Formula; Symmetry; Case; Theory; Calculated widest gap in the density of states around EF [eV]; Calculated electronic gap between occupied and empty levels [eV]; experimental value
monoclinic KH3Cu2Se2O10; C2/m, no. 12; neutral copper vacancy, 36-atom cell; PBEsol; 1.867; 0.100; -
cubic SrTiO3; Pm-3m, no. 221; platinum on the titanium site, 1 in 8; r²SCAN; 2.163; 2.163; undoped SrTiO3 (cubic perovskite, Pm-3m): band gap 3.2 eV
trigonal CsCdBiBr6; P312, no. 149; mercury on the cadmium site, 1 in 6; HSE12; 4.059; 4.059; -
NaAlP2Se6; -; arsenic on the phosphorus site in a sheet, 25% As; GW (G0W0 from r2SCAN); 3.851; 3.851; -